PBEsol run on CoTi (Pm-3m) finished: conventional cell volume = 25.24 Å³, number of atoms in the cell = 2
PBEsol run on AlGa2AgLa (I-4m2, #119) finished: volume of the unit cell = 198.8 Å³, number of formula units Z = 2
r2SCAN+rVV10 run on Ca5Al2Sb6 (Pbam) finished: volume of the unit cell (26 atoms) = 751.7 Å³, volume per atom = 28.91 Å³
r2SCAN run on Cu2GdO4 (C2/c, #15) finished: unit-cell volume = 311.4 Å³, number of formula units Z = 4
PET-OMAD-S (machine-learned potential) run on GaAl6P4As3 (R3m, #160) finished: volume of the conventional unit cell (hexagonal axes, 42 atoms) = 900.2 Å³
r2SCAN run on double perovskite CrCa2SbO6 finished: unit cell volume = 229.2 Å³, number of formula units Z = 2, volume per atom = 11.46 Å³
PBEsol run on NiPdIr2SiGe3 (Pm, #6) finished: conventional cell volume (Z = 1) = 117.5 Å³
r2SCAN run on WY3N5 (R-3m, #166) finished: cell volume (hexagonal axes) = 3106 Å³, number of formula units Z = 24
PET-OMAD-S (machine-learned potential) run on AlGaBN3 (P3m1, #156) finished: conventional cell volume (6 atoms) = 55.54 Å³
BEEF-vdW run on SnNi6Sc4Ge3 (Pm, #6) finished: cell volume = 220.6 Å³, number of formula units Z = 1
vdW-DF-cx run on defect chalcopyrite CdAl2Te4 (I-4) finished: unit-cell volume (Z = 2) = 455.0 Å³
r2SCAN run on GaAg2Sc (P6_3/mmc, #194) finished: volume of the conventional unit cell = 148.3 Å³, number of formula units Z = 2
r2SCAN+rVV10 run on dipotassium diselenide (Cmce, #64) finished: cell volume = 524.5 Å³, number of atoms in the cell = 16
r2SCAN run on Ga2Y (P6/mmm, #191) finished: unit cell volume (3 atoms) = 62.46 Å³
rVV10 run on C12H4Cl4Se2S4 (P-1) finished: volume of the conventional unit cell (26 atoms) = 411.4 Å³
r2SCAN run on Sn2Zn2Ag4SOTe6 (Cm, #8) finished: cell volume = 900.5 Å³, number of atoms in the cell = 32